Calculated properties

With LDA, we obtain for MnBiSbO6 (P312) (remark: doubtful) a volume of the conventional unit cell (Z = 1) of 103.8 Å³.

Calculations on defect chalcopyrite zinc gallium selenide with HSE06+D3 yield a unit cell volume of 323.4 Å³ and a number of formula units Z of 2.